Simulation summary

Formula; Symmetry; Case; Theory; Remark; Result
MoO₃; #33; -; r²SCAN; -; "electron Frohlich coupling 1.82; electron polaron binding 136 meV; mean longitudinal polar phonon 75 meV"
Co₃IrGeSi₃; #146; -; HSE; -; volume 11.5 Å³/atom
Ca₂PbSnCl₈; #10; tin-119 Mössbauer spectra; r2SCAN+rVV10; -; "isomer shift against CaSnO3 or SnO2 (Sn) 4.42 mm/s; quadrupole splitting (Sn) 0.14 mm/s; field gradient Vzz (Sn) -1.47 ×10²¹ V/m²; field gradient's asymmetry (Sn) 0.94"
a-TiO₂-PbO (molar ratio 88:12); -; -; r2SCAN+rVV10; a learned potential made the glass; density 4.63 g/cm³
MgCdSTe; Pmm2; -4.5% biaxial strain in the (001) plane; r²SCAN; -; volume 27.9 Å³/atom
BiCu3O2(SeO3)2I; Pmmn; at 300 K; r2SCAN+rVV10; -; "cubic forces at classical thermal displacements percent of harmonic 17; four phonon percent of heat carrying phonons scattering 14; tunnelling percent of conductivity 14"
CrFe3As4; Pm; -; r2SCAN+DMFT at 600 K with a fixed double counting; -; magnetic ions' share of the states at the poorer edge of the gap by DMFT, taken as 0 if there is no gap or a wide band sets it 0.00 %
Hg3UBr6; Pnnm; -; r2SCAN+rVV10; -; "nearest neighbours (U–Br) 2.65 Å; nearest neighbours (Hg–Hg) 2.69 Å"
Pb₂ZrTiO₆; #25; -; LDA; doubtful; hole mass (harmonic mean over directions) 0.512 m_e
tetragonal β-Bi₂O₃; -; O interstitial, optimal growth conditions for forming the defect; r2SCAN with HSE06 band edges; further charges may be stable; formation energy with Fermi level in mid gap 1.40 eV
La₂Pd₃Ga₄Al; #115; -; r²SCAN; -; "nearest neighbours (Pd–Ga) 2.52 Å; nearest neighbours (Ga–Al) 2.60 Å; nearest neighbours (La–Pd) 3.30 Å"
Ba4SrHf5O15; R-3m; -; r²SCAN; -; distance to the next valence band 0.00 eV
Zn₄Al₃; #2; -; r²SCAN; -; "width of hyperbolic range 0.00 eV; mean interband ε2 from 800 to 2500 nm 22"
GdNiIn; #189; -; r²SCAN; -; net magnetic moment 2.49 μB/atom
Rb₂CdU₂Se₆; #12; -; r2SCAN+rVV10; -; "sizes of spin moments (with spin-orbit coupling, U) 1.89 μB; net spin moment (with spin-orbit coupling) 3.78 μB per formula unit"
NbRh; Pmma; (101) surface, ending in Rh over Nb; r²SCAN; -; tensile surface stress averaged over directions 2.3 N/m
BaCaAg₂Sb₂; #164; -; HSE; -; "calculated least direct gap 1.00 eV; calculated band gap with spin-orbit coupling 0.12 eV; calculated least direct gap with spin-orbit coupling 0.80 eV"
LuAsO4; I41/amd; -; r²SCAN; -; "shear modulus 67.8 GPa; Young's modulus 177 GPa; Poisson ratio 0.31; density 6.91 g/cm³; hydrostatic bulk modulus 148 GPa; universal anisotropy index 1.7"
SrPdSb; #187; uniaxially strained by +3% along [11̄00]; rev-vdW-DF2; without LO-TO splitting; highest zone-center phonon frequency 179 cm-1
ScInPbCl₆; #149; at the lattice parameters of ScInPbBr₆; DSH; -; calculated smallest direct gap 5.842 eV
PdInTe; #216; -; r²SCAN; -; states at Fermi level with spin-orbit coupling 0.49 per eV per atom
Ni₃Pt; #139; -; r²SCAN; -; "rms displacement along one axis at 298 K (Ni) 0.070 Å; rms displacement along one axis at 298 K (Pt) 0.062 Å"
NiAs-type MnO; -; -; r2SCAN+U; -; "largest altermagnetic splitting 0.76 eV; mean altermagnetic splitting 0.108 eV; lead of the best altermagnetic order over the best other 2.4 meV per magnetic atom"
MnSnO₄; #65; -; r2SCAN+U; -; "vibrational free energy (50 K) 76 meV/atom; vibrational free energy (100 K) 75 meV/atom; vibrational free energy (200 K) 68 meV/atom; vibrational free energy (298 K) 55 meV/atom; vibrational free energy (600 K) -18 meV/atom; vibrational free energy (1000 K) -171 meV/atom"